{"formula": "tetragonal WO3", "sg": "P4/nmm, tetragonal", "xc": "SevenNet-0 (machine-learned potential)", "volume of the unit cell (Z = 2) [Å³]": 115.6}